| Formula | Space group | Functional | Result |
|---|---|---|---|
| Ca5As7P | Cm | PET-OMAD-S+D3(BJ) (machine-learned potential) | unit-cell volume (26 atoms) 598.2 Å³ |
| Zr2OsPtSb2 | P-4m2 | r2SCAN+rVV10 | unit-cell volume 127.4 Å³; number of atoms in the cell 6 |
| Ba2MnPb2 | Ibam | DFT (r2SCAN) | unit-cell volume (Z = 4) 774.2 Å³ |
| TcRh4Ga5 | C2/m | DFT (r2SCAN) | unit-cell volume (Z = 2) 271.4 Å³ |
| NbCrSi | P-62m | DFT (r2SCAN) | unit-cell volume (Z = 3) 132.0 Å³ |
| Cs3TlTeS | P-1 | optB86b-vdW | unit-cell volume (Z = 2) 491.9 Å³; volume per atom 40.99 Å³ |
| wurtzite ZnO | P63mc | DFT (LDA) | unit-cell volume (Z = 2) 46.07 Å³ |
| Cd4HgS2Se3 | Cm | Stillinger-Weber (force field) | unit-cell volume 531.6 Å³; number of formula units Z 2; volume per atom 26.58 Å³ |